First-principles data

Calculations on CaHf15O31 (P1) with r2SCAN yield an energy above hull (E_hull) of 60 meV/atom, an energy of cohesion of 7.67 eV/atom, a ρ of 9.89 g/cm^3, a formation energy with SOC of -3.721 eV/atom and an E_coh (SOC) of 7.56 eV/atom.

Calculations on CuAgCa2As2 (No. 187) with SevenNet-0 (machine-learned potential) yield a B0 of 61 GPa.

Calculations on Sr2AlGeRu2O10 (No. 13) with r2SCAN yield a maximal altermagnetic spin-splitting energy of 0.21 eV, an average altermagnetic (AM) splitting of opposite-spin bands of 0.059 eV and an altermagnetic (AM) stabilisation energy ΔE = min(E_non-AM) − min(EAM) of 14.3 meV per magnetic atom.

With vdW-DF-cx, we obtain for Ba2GdInTe5 (Cmc21) a formation energy per atom of -1.34 eV/atom.